DFT results

[r2SCAN shifted to the HSE06 gap] polar orthorhombic zirconium oxide: static index of refraction (electronic only) = 2.15, high-frequency relative permittivity = 4.60, refractive index at a wavelength of 589 nm = 2.19, birefringence in the long-wavelength limit = 0.064, Δn(589 nm) = 0.069, Abbe number = 40; vs measured: ZrO2 (baddeleyite, P21/c): size of the birefringence 0.07 (greatest minus least index); ZrO2 (phase not stated): refractive index 2.19, electronic permittivity 4.8 (refractive index squared)